First-principles data

When BaNi2P4 in I4/mmm is calculated with DFT-r2SCAN, the barium 5p occupation number per atom is 6.0, the occupied Ba 5p band center relative to the Fermi level is -13.36 eV, the nickel 3d occupation number per atom is 8.9, the occupied Ni 3d band center relative to the Fermi level is -2.38 eV, the phosphorus 3p occupation number per atom is 3.8 and the occupied P 3p band center relative to the Fermi level is -4.55 eV. We ran r²SCAN with HSE06 band edges on a N_{O} center in O8SnSrV2 in C2/c (8f site at (0.23, 0.23, 0.21)) (remark: further charges may be stable) and found that its (3+/2+) thermodynamic transition level above the valence band edge is 0.57 eV, its (3+/2+) thermodynamic transition level below the conduction band edge is 4.28 eV, its (2+/0) thermodynamic transition level above the valence band edge is 1.98 eV, its (2+/0) thermodynamic transition level below the conduction band edge is 2.88 eV, its (0/-) thermodynamic transition level above the valence band edge is 2.37 eV and its (0/-) thermodynamic transition level below the conduction band edge is 2.48 eV. When AsBaBiCa2 in P4mm is calculated with r²SCAN+rVV10, the m_e* in the ab plane is 0.24 mₑ and the electron effective mass along c is 0.32 mₑ. When HfNdO6Sb in P312 is calculated with HSE06 with spin-orbit coupling where it matters, over all directions (remark: without spin-orbit coupling), the m_e* is 0.49 mₑ. When alpha-cristobalite BeF2 in P41212 is calculated with DFT-r2SCAN, the minimum beryllium–fluorine bond distance d_min is 1.55 Å. When AgOSY in Pcca is calculated with r²SCAN shifted to the HSE06 gap, the direct absorption onset at α = 1 μm⁻¹ is 3.33 eV, the calculated blueshift of the absorption onset from the bandgap is 0.09 eV, the direct absorption onset at α = 10 μm⁻¹ is 3.72 eV, the direct-transition absorption coefficient α(589 nm) is 0.00 per μm and the ideal solar conversion efficiency of a 0.5 micron thick PV cell without phonon-assisted absorption is 2.1 %. When a random mixed crystal of Sc5Si2.25Sn0.75 in P63/mcm is calculated with DFT-r2SCAN, the V/N is 20.6 A^3/atom. When free holes in PtSSi in Pca21 is calculated with HSE06 with spin–orbit coupling, the Seebeck coefficient at 300 K and a carrier concentration of 1e+18 cm⁻³ is 523 μV K⁻¹, the Seebeck coefficient at 300 K and a carrier concentration of 1e+19 cm⁻³ is 331 μV K⁻¹, the Seebeck coefficient at 300 K and a carrier concentration of 1e+20 cm⁻³ is 174 μV K⁻¹ and the Seebeck coefficient at 300 K and a carrier concentration of 1e+21 cm⁻³ is 64 μV K⁻¹. We ran r²SCAN+rVV10 on the (1 1 2) face of Ba2MnPd3Sb4 in P-4m2 (PdSb termination above Ba2MnPdSb2) and found that its local moment on the manganese atoms nearest the surface is 4.05 μB. When CrTa2Se4 in C2/m is calculated with DFT-r2SCAN, the bulk modulus K is 83 GPa. We ran DFT-HSE06 on FeN2Sr2 in C2/m and found that its electronic dielectric constant is 6.28, its refractive index is 2.51, its birefringence magnitude is 0.331, its sub-bandgap reflectance is 0.185 and its electronic polarizability is 13.9 Å³ per formula unit. When Sc3HgN in Pm-3m is calculated with DFT-r2SCAN, the V/N is 17.3 A^3/atom. When CCo6Ti2 in Fm-3m is calculated with DFT-r2SCAN, the average net Bader charge per Ti atom is 1.45 e, the average net Bader charge per Co atom is -0.30 e and the average net Bader charge per C atom is -1.09 e. We ran r²SCAN+U on F6HgMgNi in P-31c and found that its Curie–Weiss temperature is -1.9 K. When monolayer Sb2Te3 contacted by Sb(0001) is calculated with r²SCAN+rVV10 with HSE06 band edges (remark: this method failed a lab check: a barrier's change between two contacts, against spectra), the n-type barrier height is -0.240 eV and the p-type barrier height is 0.974 eV. When monolayer ZrNCl on Tl(10-10) is calculated with r²SCAN+rVV10, the unrelaxed work of adhesion is 0.324 J m⁻², the interface distance d is 3.055 Å, the contact work function is 3.688 eV and the vacuum-level shift ΔE_vac upon sheet adsorption is 1.017 eV. When PaTe8Tl3U3 in R-3m is calculated with r²SCAN+rVV10, the magnetic moment is 0.00 μB/atom. We ran r²SCAN+rVV10 on Ta-ended TaB2(0001) covered by Ag(111) and found that its reversible work per unit area to separate the interface into two free surfaces is 3.23 J m⁻², its work of adhesion (limited to the metal's work of cohesion) is 2.48 J m⁻², its θ_c is 0 degrees and its interface spacing is 2.47 Å. We ran DFT-HSE06 on GeMoO4 in I41md and found that its maximum atom-resolved spin moment is 1.776 μB. When F on O's site in delafossite LaCuO2 in R-3m is calculated with r²SCAN with HSE06 band edges, the ZPL position for hole capture by a center of charge 0 is 2.76 eV, the Franck–Condon relaxation energy on hole trapping by the 0 charge state is 0.97 eV, the ⟨ħω⟩ (h⁺ capture, initial q = 0) is 34 meV, the classical activation barrier to radiationless hole capture at a centre of charge 0 is 0.82 eV, the free-to-bound emission peak (radiative hole capture, initial q = 0) is 1.79 eV and the emission FWHM at 300 K for hole capture in charge state 0 is 0.56 eV. We ran DFT-r2SCAN on MoO12Te3 in Pmmm (same cell size and shape as W3MoO12) and found that its density of electronic states g(E) within roughly 0.4 eV on either side of the Fermi level is 0.269 states/eV per atom. We ran r²SCAN with spin–orbit coupling on Ga2TeSe2 in I41md and found that its spin-orbit-induced spin splitting in the valence band is 0.00 meV, its SOC-induced conduction-band spin splitting is 1 meV and its CB spin-splitting coefficient α is 0.13 eV Å. We ran DFT-r2SCAN on CaLaAgGa in F-43m and found that its real part of the dielectric function at 633 nm is -0.03 and its ε_2 at 633 nm is 22. When AgAl2CuO4 in P-6m2 is calculated with PET-OMAD-S (machine-learned potential), the bulk modulus K is 172 GPa. We ran DFT-PBEsol on InNiSn in I4/mmm and found that its bulk modulus K is 88 GPa. When the (1 0 -2) face of OS2Sm2 in P21/c (S termination above Sm) is calculated with DFT-r2SCAN, the S surface-atom displacement along the outward normal, referenced to the slab center is -0.13 Å. When Ag2S3 in R-3m is calculated with r²SCAN+D3(BJ), the calculated density is 5.911 g/cm³, the nearest-neighbor distance averaged over all atoms is 2.554 Å, the a-axis lattice constant is 3.665 Å, the unit cell dimension c is 22.59 Å and the avg. NN distance at the S site (6 neighbors) is 2.613 Å. We ran DFT-r2SCAN on TaNbRuRh in I-4m2 and found that its absolute value of eQV_zz/h at the niobium nucleus is 5.17 MHz, its max. NQR freq. (Nb) is 0.862 MHz, its electric field gradient V_zz at Ru is 2.61 ×10²¹ V/m², its ruthenium electric field gradient (EFG) asymmetry parameter is 0.00, its absolute value of eQV_zz/h at the ruthenium nucleus is 29.0 MHz and its max. NQR freq. (Ru) is 8.70 MHz. When free holes in AlH3O3 in P212121 is calculated with r²SCAN with spin–orbit coupling (remark: The holes are so heavy that they may hop rather than move in bands, which the calculation assumes), the Seebeck coefficient at 300 K and a carrier concentration of 1e+18 cm⁻³ is 824 μV K⁻¹, the Seebeck coefficient at 300 K and a carrier concentration of 1e+19 cm⁻³ is 625 μV K⁻¹, the Seebeck coefficient at 300 K and a carrier concentration of 1e+20 cm⁻³ is 428 μV K⁻¹ and the Seebeck coefficient at 300 K and a carrier concentration of 1e+21 cm⁻³ is 233 μV K⁻¹. We ran r²SCAN+rVV10 on (NO2)OsF6 in Cmmm and found that its electric field gradient V_zz at O is 12.8 ×10²¹ V/m² and its oxygen electric field gradient (EFG) asymmetry parameter is 0.01. We ran DFT-r2SCAN on Au2In3PdSc3 in P-62m and found that its unscreened intraband plasma energy is 3.16 eV, its smallest eigenvalue of the unscreened plasma frequency tensor is 1.46 eV, its energy of the lowest plasmon mode is 11.88 eV, its solar absorptance of an opaque sample is 45 %, its luminous transmittance T_lum for a 10 nm thin film is 24 % and its width of the photon-energy range with hyperbolic dispersion is 0.36 eV. We ran r²SCAN+rVV10 with HSE06 band edges on interstitial H in Sc2GeSe4 in Fd-3m (in the growth that favours it most) (remark: further charges may be stable) and found that its formation energy (charge +1, Fermi level at VBM) is 1.14 eV and its formation energy (charge -1, Fermi level at VBM) is 1.32 eV.